Calculated properties

formula, symmetry, theory, remark, result
PbHg3Zn2S6, P3m1, PET-MAD-S 1.6 (machine-learned potential), -, volume of the conventional unit cell (12 atoms) 299.7 Å³
hexagonal close-packed Sn, -, HSE06, -, volume of the conventional unit cell (2 atoms) 53.77 Å³; volume per atom 26.88 Å³
HfTiSi2, Pmn2_1, PET-MAD-S 1.6 (machine-learned potential), -, volume of the conventional unit cell 127.0 Å³; number of formula units Z 2; volume per atom 15.88 Å³
Ir7Cd, Fm-3m, GFN1-xTB (tight binding), -, volume of the conventional unit cell 497.2 Å³; number of atoms in the cell 32
Cd3HgTe2S2, Cm, PBEsol, -, volume of the conventional unit cell (16 atoms) 470.2 Å³
RbAg3F6, Cmmm, r2SCAN, -, volume of the conventional unit cell 336.0 Å³; number of formula units Z 2
NdNiAl, Pnma, r2SCAN, -, volume of the conventional unit cell (Z = 4) 230.0 Å³
Cs2TiS3, Cmcm, r2SCANh, -, volume of the conventional unit cell 753.8 Å³; number of atoms in the cell 24
PdCu3, I4/mmm, PET-OMat-S (machine-learned potential), -, volume of the conventional unit cell (Z = 2) 102.1 Å³
LuAuCd, P-62m, r2SCAN, -, volume of the conventional unit cell 194.4 Å³; number of atoms in the cell 9
Ni10As2Te3Se, Amm2, rev-vdW-DF2, -, volume of the conventional unit cell (32 atoms) 504.7 Å³; volume per atom 15.77 Å³
YNi, Pm-3m, r2SCAN, -, volume of the conventional unit cell 38.22 Å³; number of formula units Z 1; volume per atom 19.11 Å³
TaNb2P3, I4/mmm, CHGNet 0.3.0 (machine-learned potential), doubtful: it relaxed to a cell whose proportions differ from the given one's by over 8%, volume of the conventional unit cell 200.6 Å³; number of formula units Z 2
Sc2FeCo3, R-3m, MACE-MPA-0 (machine-learned potential), -, volume of the conventional unit cell (hexagonal axes) 250.1 Å³; number of atoms in the cell 18
YCo2B2, I4/mmm, PET-OMat-S (machine-learned potential), -, volume of the conventional unit cell (Z = 2) 118.6 Å³; volume per atom 11.86 Å³
Sn2SeO5, P-421c, SevenNet-0 (machine-learned potential), -, volume of the conventional unit cell 1220 Å³; number of atoms in the cell 64; volume per atom 19.06 Å³
L12 Ni3Mn, -, PBEsol, -, volume of the conventional unit cell (4 atoms) 43.05 Å³; volume per atom 10.76 Å³
ScNiZn, Imma, MACE-MPA-0 (machine-learned potential), -, volume of the conventional unit cell 180.9 Å³; number of formula units Z 4
NaSrTbCl6, P-31c, r2SCAN+rVV10, -, volume of the conventional unit cell (Z = 2) 511.2 Å³
PbCuOTe, P4/nmm, r2SCAN, -, volume of the conventional unit cell (Z = 2) 178.8 Å³
LiInSi2O6, C2/c, r2SCAN, -, volume of the conventional unit cell 450.8 Å³; number of atoms in the cell 40; volume per atom 11.27 Å³
Hf3CN2, P6_322, PET-MAD-S 1.6 (machine-learned potential), -, volume of the conventional unit cell 142.3 Å³; number of formula units Z 2
Sr2CdO3, Imm2, OFR2, -, volume of the conventional unit cell (12 atoms) 188.0 Å³; volume per atom 15.67 Å³
NaMgBO3, C2/m, r2SCAN+rVV10, -, volume of the conventional unit cell 233.3 Å³; number of formula units Z 4